Computed values

compound & symmetry & system & functional & remark & result & experiment \\
\hline
Bi$_2$NiMnO$_6$ (bismuth nickel manganese oxide) & C2/c & - & r2SCAN+U & - & net magnetic moment μ 0.5 Bohr magnetons per atom & Bi2NiMnO6 (monoclinic double perovskite, C2): saturation moment per atom = 0.41 μB (ceramic, 5 K, magnetic hysteresis loop) \\
BiAg$_3$S$_3$ & R3c & - & HSE06 + SOC & - & thermoelectric power of the undoped crystal at 900 K with density-of-states scattering 631 uV/K & - \\
HfZrTiNi2Pd2As4 & Pm & holes & r2SCAN + SOC & The undoped crystal's own electrons and holes change the coefficient by 10 μV/K or more up to 10²⁰ per cm³ at 300 K, up to 10²¹ at 600 K and up to 10²¹ at 900 K, and the second set's often at heavier doping and lower temperature too. Those values, of which some even have their sign reversed, hang on the overlap, and on giving electrons and holes the same relaxation time. r2SCAN can close a real gap. HSE06 gives these bands no gap & Seebeck coefficient S at T = 900 K and doping concentration 1e+18 cm⁻³ -5 uV/K; Seebeck coefficient S at T = 900 K and doping concentration 1e+19 cm⁻³ -5 uV/K; Seebeck coefficient S at T = 900 K and doping concentration 1e+20 cm⁻³ 0 uV/K; Seebeck coefficient S at T = 900 K and doping concentration 1e+21 cm⁻³ 32 uV/K & - \\
Pd$_2$Si(0001) deposited on Ti$_2$AlN(0001) & - & - & r2SCAN+rVV10 & - & work of interfacial separation 4.65 J/m²; shortest nearest-neighbour distance across the interface 2.56 angstrom; contact potential difference Φ(Pd$_2$Si) − Φ(Ti$_2$AlN) -0.184 eV & - \\
La$_6$AsP$_4$Bi & C2/m & - & MACE-MPA-0 (machine-learned potential) & without LO-TO splitting & highest Γ-point phonon frequency 241 cm^-1 & - \\
Mn$_2$Sc$_2$GeSiC & Cm & - & r²SCAN & - & K$_0$ 105 GPa & - \\
SnAlMo$_3$Nb$_3$ & R3 & - & r²SCAN & - & computed VBM–CBM gap 0.0 eV & - \\
Ca3P2 & C2/m & at 600 K & r2SCAN+rVV10 & - & κ$_{lat}$ (a axis) 1.5 W m-1 K-1; lattice thermal conductivity along [010] 1.5 W m-1 K-1; lattice part of the thermal conductivity along c 1.5 W m-1 K-1 & - \\
PbC$_4$NH$_5$S$_2$ & P-1 & - & r²SCAN & - & C$_{24}$ -1.3 GPa; C$_{25}$ -1.2 GPa; C$_{26}$ 0.8 GPa; C$_{34}$ 14.6 GPa; C$_{35}$ 9.6 GPa; C$_{36}$ 7.7 GPa & - \\
AgSnTeO6 & C2/c & - & r²SCAN & - & Ag 4d orbital occupancy per atom 9.4; occupied Ag 4d band centre relative to the VBM -2.60 eV; Sn 5s orbital occupancy per atom 0.6; occupied Sn 5s band centre relative to the VBM -6.90 eV; Sn 5p orbital occupancy per atom 0.9; occupied Sn 5p band centre relative to the VBM -4.40 eV & - \\
CrCs$_2$I$_2$Cl$_2$ & Cmce & - & r2SCAN+U+rVV10 & - & electron effective mass for density of states calculations 4.4 mₑ; electron effective density of states (Nc) at room temperature 2.3e+20 cm⁻³; energy offset of the next same-spin conduction band 0.00 eV; separation between the spin-up and spin-down conduction band minima 2.16 eV; m$_h$ 2.5 mₑ; hole density-of-states effective mass 5.5 mₑ & - \\
InAlGaAs2Sb & P1 & - & r2SCAN+rVV10 & - & hole conductivity effective mass (directional harmonic mean) 0.134 mₑ; formation energy referenced to the Cm phases of InAl$_2$As$_2$Sb and InGa$_2$As$_2$Sb 1.788 meV atom⁻¹ & - \\
NiCoP$_2$O$_8$ & P2$_1$/m & - & r2SCAN+U & - & absolute value of the nuclear quadrupole coupling constant of cobalt 182 MHz; highest pure quadrupole resonance frequency of cobalt 37.6 MHz & - \\
InBiTe$_3$ & P2$_1$/m & isolated sheet, 1 monolayer & r2SCAN+D3(BJ) & - & energy of cleavage 0.2 J/m² & - \\
zircon-type scandium vanadate & - & H$_\text{i}$, optimal growth conditions for forming the defect & r2SCAN with HSE06 band edges & further charges may be stable & formation energy (E$_F$ = E$_g$/2) 0.10 eV & - \\
Bi2Te3O10 & C2/c & -0.75% biaxial strain in the (001) plane & GGA-PBEsol & - & hole conductivity effective mass (directional harmonic mean) 1.462 mₑ; E(ε) − E(0) 0.556 meV atom⁻¹; average in-plane normal stress (+ tensile, − compressive) -0.483 GPa & - \\
PtRh$_3$Sr$_2$Sb$_4$ & P-4m2 & 121Sb Mössbauer spectrum & r²SCAN & - & mean isomer shift δ with respect to InSb 1.46 mm/s & - \\
CrMoWTa & F-43m & - & r²SCAN & - & imaginary part of the dielectric constant due to interband transitions at 0.5 eV 53; imaginary part of the dielectric constant due to interband transitions at 0.75 eV 38; imaginary part of the dielectric constant due to interband transitions at 1 eV 37; imaginary part of the dielectric constant due to interband transitions at 1.25 eV 40; imaginary part of the dielectric constant due to interband transitions at 1.5 eV 27; imaginary part of the dielectric constant due to interband transitions at 2 eV 24 & - \\
Pd$_2$CaSr$_7$O$_{12}$ & R32 & - & r²SCAN & - & maximum phonon frequency 585 cm^-1; maximum longitudinal phonon frequency at the Gamma point 585 cm^-1; mean vibrational frequency 287 cm^-1; Debye temperature θ$_D$ from the average phonon frequency 551 K; widest phononic band gap 10 cm^-1; phonon zero-point energy E$_{ZP}$ 53.4 meV atom⁻¹ & - \\
CaLaSe2 & P4/mmm & spin-orbit: if heavy & r²SCAN & - & r2SCAN resistivity of a square wire of width 8 nm at room temperature, including any spin-orbit correction 38.5 μΩ cm & - \\
Zn$_2$MgSr$_8$ & C2/m & - & r²SCAN & elastically unstable & C$_{11}$ 30.3 GPa; C$_{12}$ 6.0 GPa; C$_{13}$ 11.2 GPa; C$_{22}$ 31.1 GPa; C$_{23}$ 9.9 GPa; C$_{33}$ 25.2 GPa & - \\
NiSc$_2$GeSi(20-1) slab & C2/m & outermost layer Sc, subsurface Si & r²SCAN & - & surface energy γ 1.2 J/m² & - \\
K2AgCu2Cl6 & C2/m & - & r2SCAN+U+rVV10 & - & silver 4d density of states at the Fermi energy per eV per silver atom 0.56; copper 3d density of states at the Fermi energy per eV per copper atom 0.31; chlorine 3p density of states at the Fermi energy per eV per chlorine atom 0.22 & - \\
Bi$_3$Mg$_3$La & R-3 & Al$_\text{Mg}$, optimal growth conditions for forming the defect & r2SCAN+rVV10 with HSE06 band edges & further charges may be stable & formation energy (charge +1, Fermi level at VBM) 0.15 eV; formation energy (charge 0, Fermi level at VBM) 1.12 eV & - \\
WTi$_2$CaO$_8$ & C2/m & - & r²SCAN & - & high-frequency dielectric constant ε$_∞$ 5.48; index of refraction 2.34; optical anisotropy Δn 0.226; reflectance in the transparent region below the gap 0.161; electronic polarizability volume 20.7 Å³ per formula unit; highest infrared-active longitudinal optical mode frequency 854 cm^-1 & - \\
C$_{24}$H$_{20}$BRb (rubidium tetraphenylborate) & I-42m & electron carriers & r2SCAN + SOC & - & Seebeck coefficient S at room temperature and doping concentration 1e+18 cm⁻³ -655 uV/K; Seebeck coefficient S at room temperature and doping concentration 1e+19 cm⁻³ -457 uV/K; Seebeck coefficient S at room temperature and doping concentration 1e+20 cm⁻³ -262 uV/K; Seebeck coefficient S at room temperature and doping concentration 1e+21 cm⁻³ -82 uV/K & - \\
SrSc$_2$Se$_4$O$_{12}$ & P-1 & N$_\text{O}$, Wyckoff 2i, at 0.28 0.02 0.68 in direct coordinates & HSE & - & (2+/3+) level relative to the valence band maximum 1.31 eV; (2+/3+) level's depth below the conduction band minimum 4.31 eV; (1-/0) level relative to the valence band maximum 1.88 eV; (1-/0) level's depth below the conduction band minimum 3.75 eV & - \\
Au$_2$CsF$_7$ & C2/c & electron carriers & r2SCAN + SOC & - & Seebeck coefficient S at T = 600 K and doping concentration 1e+18 cm⁻³ -773 uV/K; Seebeck coefficient S at T = 600 K and doping concentration 1e+19 cm⁻³ -574 uV/K; Seebeck coefficient S at T = 600 K and doping concentration 1e+20 cm⁻³ -376 uV/K; Seebeck coefficient S at T = 600 K and doping concentration 1e+21 cm⁻³ -173 uV/K & - \\
Fe–Hf–P glass (73 at.% Fe, 9 at.% Hf and 18 at.% P) & - & - & r²SCAN & a learned potential made the glass & gravimetric density 8.139 g/cc; average CN 12.175; average bond distance 2.619 angstrom; formation energy per atom -0.175 eV per atom & - \\
FeCsF$_4$ & Pmma & - & r2SCAN+U & - & energy above the convex hull 0.0 meV atom⁻¹; volumetric mass density 4.38 g/cc & - \\
Li$_2$S(110)/CuAlSe$_2$(110) interface & - & - & r2SCAN+rVV10 with HSE06 band edges & - & VBO (Li$_2$S − CuAlSe$_2$) -1.57 eV; CBO (Li$_2$S − CuAlSe$_2$) 0.445 eV & - \\
Zr$_2$Si(101) deposited on FeAs$_2$(010) & - & - & r2SCAN+rVV10 & - & shortest nearest-neighbour distance across the interface 2.47 angstrom; interface dipole -1.71 eV & - \\